Simulation summary

Task: estimate the PET-OMat-S (machine-learned potential) result for BaPtTe (space group No. 187).
Answer: single-crystal elastic constant C44 21.75 GPa, Hill-averaged Poisson ratio 0.297, polycrystalline longitudinal sound velocity 3.222 km/s, shear sound speed (polycrystalline) 1.731 km/s and elastic Debye temperature θD 185.3 K

Q: What does PET-OMat-S (machine-learned potential) give for K2Li2SSe (space group No. 99)?
A: The single-crystal elastic constant C44 is 14.78 GPa, the Hill-averaged Poisson ratio is 0.233, the polycrystalline longitudinal sound velocity is 4.414 km/s, the shear sound speed (polycrystalline) is 2.606 km/s and the elastic Debye temperature θD is 300.3 K.

Q: What does MACE-MPA-0 (machine-learned potential) give for Cd5SSeTe3 (space group No. 160)?
A: The single-crystal elastic constant C44 is 10.55 GPa, the Hill-averaged Poisson ratio is 0.343, the polycrystalline longitudinal sound velocity is 3.198 km/s, the shear sound speed (polycrystalline) is 1.562 km/s and the elastic Debye temperature θD is 162.4 K.

Task: estimate the PET-OMAD-S (machine-learned potential) result for Nb4GaC2As (space group P-6m2).
Answer: single-crystal elastic constant C44 141.0 GPa, Hill-averaged Poisson ratio 0.262, polycrystalline longitudinal sound velocity 6.312 km/s, shear sound speed (polycrystalline) 3.584 km/s and elastic Debye temperature θD 490.3 K

Q: What does r2SCAN give for Mg2AuAg (space group No. 225)?
A: The single-crystal elastic constant C44 is 58.09 GPa, the Hill-averaged Poisson ratio is 0.321, the polycrystalline longitudinal sound velocity is 3.934 km/s, the shear sound speed (polycrystalline) is 2.021 km/s and the elastic Debye temperature θD is 259.2 K.

Task: estimate the SevenNet-l3i5 (machine-learned potential) result for NpIr2Ge2 (space group No. 139).
Answer: single-crystal elastic constant C44 16.47 GPa, Hill-averaged Poisson ratio 0.392, polycrystalline longitudinal sound velocity 3.493 km/s, shear sound speed (polycrystalline) 1.470 km/s and elastic Debye temperature θD 188.7 K

Task: estimate the MACE-MPA-0 (machine-learned potential) result for BaPt3Ag2 (space group P6/mmm).
Answer: single-crystal elastic constant C44 36.93 GPa, Hill-averaged Poisson ratio 0.317, polycrystalline longitudinal sound velocity 3.565 km/s, shear sound speed (polycrystalline) 1.847 km/s and elastic Debye temperature θD 223.9 K

Q: What does PBEsol give for Hg6S5Se (space group No. 156)?
A: The single-crystal elastic constant C44 is 13.09 GPa, the Hill-averaged Poisson ratio is 0.378, the polycrystalline longitudinal sound velocity is 3.202 km/s, the shear sound speed (polycrystalline) is 1.416 km/s and the elastic Debye temperature θD is 160.8 K.

Q: What does PET-OMat-S (machine-learned potential) give for Zr3MoRh2 (space group No. 123)?
A: The single-crystal elastic constant C44 is 36.24 GPa, the Hill-averaged Poisson ratio is 0.374, the polycrystalline longitudinal sound velocity is 4.886 km/s, the shear sound speed (polycrystalline) is 2.193 km/s and the elastic Debye temperature θD is 280.3 K.

Q: What does MACE-MPA-0 (machine-learned potential) give for InLaTe2 (space group No. 160)?
A: The single-crystal elastic constant C44 is 9.35 GPa, the Hill-averaged Poisson ratio is 0.281, the polycrystalline longitudinal sound velocity is 2.641 km/s, the shear sound speed (polycrystalline) is 1.458 km/s and the elastic Debye temperature θD is 143.6 K.

Task: estimate the PBEsol result for HgZn3Se3Te (space group No. 156).
Answer: single-crystal elastic constant C44 18.59 GPa, Hill-averaged Poisson ratio 0.325, polycrystalline longitudinal sound velocity 3.692 km/s, shear sound speed (polycrystalline) 1.878 km/s and elastic Debye temperature θD 213.5 K

Task: estimate the PET-OMat-S (machine-learned potential) result for In4GaAs2Bi3 (space group R3m).
Answer: single-crystal elastic constant C44 15.38 GPa, Hill-averaged Poisson ratio 0.298, polycrystalline longitudinal sound velocity 3.021 km/s, shear sound speed (polycrystalline) 1.619 km/s and elastic Debye temperature θD 165.2 K